Simulation summary

C14H26CoO20S2 in #2
functional: r2SCAN+U+rVV10
net moment: 0.05 μB/atom

Ra2CaOsO6 in #225
functional: r2SCAN
net moment: 0.00 μB/atom

Ni2Fe3Nb(PO4)6 in #146
functional: r2SCAN+U
net moment: 0.03 μB/atom

Sn5S6 in #12
functional: r2SCAN+rVV10
net moment: 0.00 μB/atom

MnNi5 in Cmmm, (100) surface, 3.5 Å film
functional: r2SCAN
net moment: 1.36 μB/atom

FeRu4Ga3 in #139
functional: r2SCAN
net moment: 0.00 μB/atom

CrRuFe2 in P4/mmm, +0.8% uniaxial strain along [110]
functional: PBEsol
remark: doubtful
net moment: 0.40 μB/atom

Ba3Pd2S in #194
functional: r2SCAN
net moment: 0.00 μB/atom